K2VCl6 (Immm, orthorhombic); r2SCAN+U+rVV10; convex hull distance ΔE_hull 0.0 meV atom⁻¹; ρ_calc 2.55 g/cm³
MgZrZnGa (Pmmm); r²SCAN; zz component of the Ga electric-field-gradient tensor in its principal axis system 9.25 ×10²¹ V/m²; gallium electric field gradient (EFG) asymmetry parameter 0.41; magnitude of the Ga quadrupole coupling constant 38.3 MHz; max. NQR freq. (Ga) 19.7 MHz
orthorhombic SrCaSn(100)/cubic MgSe(100); r2SCAN+rVV10 with HSE06 band edges; valence band discontinuity ΔEv (positive if higher in SrCaSn) 2.49 eV; conduction band discontinuity ΔEc (positive if higher in SrCaSn) 0.574 eV
NaLi2YSb2 (P-3m1); r²SCAN; mean Bader charge on sodium atoms 0.79 e; mean Bader charge on lithium atoms 0.86 e; mean Bader charge on yttrium atoms 1.77 e; mean Bader charge on antimony atoms -2.14 e
thulium pentaphosphide (TmP5) (P2_1/m, monoclinic), at 300 K; r²SCAN; cutoff frequency for 50% of the phonon heat transport in 100 nm grains 72 1/cm; cutoff frequency for 90% of the phonon heat transport in 100 nm grains 179 1/cm
CaS (F-43m); HSE; theoretical direct gap Eg^dir 4.75 eV; ρ_calc 1.93 g/cm³; energy above the lowest-energy combination of other phases 286 meV atom⁻¹ [observed: CaS (oldhamite, cubic, Fm-3m): density 2.58 g/cm³; CaS (phase not stated): smallest direct gap 5.34 eV (2 K, at X)]
ScZrPt6 (P4/mmm, tetragonal); r²SCAN; D(EF) with spin-orbit interaction 0.45 per eV per atom; E_coh with spin-orbit coupling 6.16 eV per atom
Zr2Pd2AlSb (I-42d); r²SCAN; mh (∥ ab) 1.2 m_e; hole mass parallel to the c-axis 3.5 m_e
zincblende beryllium telluride; r²SCAN; ρ_calc 5.012 g/cm³; average nearest-neighbor distance 2.450 Å; cell length a 5.657 Å; ⟨dNN⟩ (Te site, 4-fold coordination) 2.450 Å [observed: density 5.09 g/cm³ (zincblende, calculated (X-ray) density), a = 5.626 Å (sphalerite, 298 K)]
Gd3Ga5O12 (Ia-3d); r²SCAN; magnetization M 0.0 Bohr magnetons per atom
Cr3PdN (P-4m2, tetragonal), no spin; r²SCAN; formation energy per atom 0.0 eV per atom
tetragonal holmium digermanate; r²SCAN; strongest infrared line wavenumber 680 1/cm; maximum IR mode intensity 1664 km/mol; summed IR intensity ΣI_IR 7554 km/mol; highest polar LO phonon frequency 901 1/cm